First-principles data

Calculations on KGaSe3 [P1, No. 1] with r2SCAN+rVV10 yield a volume of the unit cell (Z = 2) of 289.9 Å³. With r2SCAN, we obtain for CuGaGeSiAs4 [I-4, No. 82] a volume of the unit cell (Z = 2) of 345.0 Å³ and a volume per atom of 21.56 Å³. Calculations on Na2Ti2Sb2O [I4/mmm, No. 139] with RPBE yield a volume of the unit cell of 300.9 Å³ and a number of formula units Z of 2. With PET-MAD-S 1.6+D3(BJ) (machine-learned potential), we obtain for Mg2TaN3 [C2/c] a volume of the unit cell of 291.1 Å³ and a number of formula units Z of 4. Calculations on TiMo2TaTe8 [Pmm2] with rev-vdW-DF2 yield a volume of the unit cell (12 atoms) of 313.9 Å³. Calculations on K2NdTbSe4 [P2/m] with r2SCAN+rVV10 yield a volume of the unit cell (Z = 1) of 236.6 Å³ and a volume per atom of 29.57 Å³. Calculations on LuIn(BO3)2 [R-3, No. 148] with r2SCAN yield a volume of the unit cell (hexagonal axes, 30 atoms) of 327.6 Å³. With optB88-vdW, we obtain for In6AsP2Sb3 [P31m, No. 157] a volume of the unit cell of 387.1 Å³, a number of atoms in the cell of 12 and a volume per atom of 32.26 Å³. With MACE-MPA-0 (machine-learned potential), we obtain for Ni3Pt4Cu [P4/mmm, No. 123] a volume of the unit cell (Z = 1) of 108.2 Å³ and a volume per atom of 13.53 Å³. With optPBE-vdW, we obtain for Zr2RuRh [Amm2, No. 38] a volume of the unit cell of 290.5 Å³ and a number of atoms in the cell of 16. Calculations on AgCu2 [Cmcm] with EAM (force field) (remark: doubtful: it relaxed to a cell whose proportions differ from the given one's by over 8%) yield a volume of the unit cell (12 atoms) of 168.3 Å³. With r2SCAN, we obtain for Li2Si2O5 [Pbcn] a volume of the unit cell (36 atoms) of 396.7 Å³. With r2SCAN, we obtain for Mg3Ru2Ge [Fd-3m, No. 227] a volume of the unit cell (96 atoms) of 1607 Å³. Calculations on Pb2SnSe3 [Cmcm, No. 63] with PET-OMAD-S (machine-learned potential) yield a volume of the unit cell (24 atoms) of 666.3 Å³. Calculations on AgCu2Al4 [Cmmm, No. 65] with HSE06 yield a volume of the unit cell (Z = 2) of 216.5 Å³. With r2SCAN+rVV10, we obtain for Zr2As3Se [P4mm, No. 99] a volume of the unit cell of 116.0 Å³, a number of atoms in the cell of 6 and a volume per atom of 19.33 Å³.